DFT results

SevenNet-0 (machine-learned potential) gives calcium iridium silicide (CaIrSi$_3$) in I4mm, #107 a cell volume V (10 atoms) of 176.1 Å³. PBE+D3 predicts that AgBi intermetallic in P4/mmm, #123 has a unit cell volume of 47.88 Å³, a number of atoms in the cell of 2 and a volume per atom of 23.94 Å³. rMS-RPBEl predicts that strontium cadmium copper arsenide (SrCdCu$_2$As$_2$) in P-3m1, #164 has a unit cell volume (6 atoms) of 119.5 Å³. SOGGA gives strontium scandium tantalum oxide (Sr$_2$ScTaO$_6$) in P4/mmm, #123 a volume of the unit cell (Z = 1) of 131.6 Å³. DFT-HSE06 gives iron aluminum silicide (Fe$_2$AlSi) in Fm-3m, #225 a unit cell volume of 168.5 Å³ and a number of atoms in the cell of 16. DFT-PBEsol gives AlB$_2$N$_3$ in I-4m2, #119 a volume of the conventional unit cell of 87.31 Å³, a number of atoms in the cell of 12 and a volume per atom of 7.276 Å³. DFT-r2SCAN predicts that americium hafnium oxide (Am$_6$HfO$_{12}$) in R-3, #148 has a conventional cell volume (hexagonal axes) of 829.9 Å³, a number of atoms in the cell of 57 and a volume per atom of 14.56 Å³. SCAN gives AgIBr6 in Fm-3m a volume of the unit cell (Z = 4) of 1271 Å³. MACE-MPA-0 (machine-learned potential) predicts that B2 TiRu in Pm-3m has a unit-cell volume of 29.13 Å³ and a number of atoms in the cell of 2. PET-OMat-S (machine-learned potential) predicts that spinel In$_2$MgO$_4$ in Fd-3m, #227 has a volume of the unit cell (Z = 8) of 742.7 Å³. EAM (force field) predicts that TiW$_2$AlCo$_8$ intermetallic in P3m1, #156 has a unit cell volume (12 atoms) of 155.8 Å³. DFT-r2SCAN predicts that ZrTi2Si in P42/n has a conventional cell volume of 577.6 Å³ and a number of formula units Z of 8.